DFT results

crystal & space group & functional & result \\
\hline
CdSiO3 & C2/m & MACE-MPA-0 (machine-learned potential) & unit cell volume (Z = 4) 206.8 Å³; volume per atom 10.34 Å³ \\
ScSbTe & I4/mmm & GGA-PBEsol & unit cell volume 296.8 Å³; number of atoms in the cell 12 \\